{"compound": "Ni₁₅GeSi₄", "space_group": "P4/mmm", "method": "r²SCAN", "E above hull [meV atom⁻¹]": 1, "cohesive energy [eV atom⁻¹]": 5.02, "total density of states (TDOS) at EF [per eV per atom]": 0.48, "γ_band [mJ/(mol K²)]": 22.4, "density [g/cm³]": 8.41}
{"compound": "trigonal GeSb₂Te₄", "method": "r2SCAN+rVV10", "CV,m at 50 K [J/(mol K)]": 103.6, "CV,m at 100 K [J/(mol K)]": 150.5, "CV,m at 200 K [J/(mol K)]": 168.0, "CV,m at 298 K [J/(mol K)]": 171.5, "CV,m at 600 K [J/(mol K)]": 173.6, "CV,m at 1000 K [J/(mol K)]": 174.3}